DFT results

orthorhombic Ca$_{3}$Y in Cmmm by TPSS (remark: doubtful: it includes the strain energy of another functional's geometry) → energy relative to the P4/nmm structure 61.03 meV/atom
TiAg2 in Cmcm by AM05 (remark: not the ground state; doubtful: it includes the strain energy of another functional's geometry) → energy relative to the P4/nmm structure 52.23 meV/atom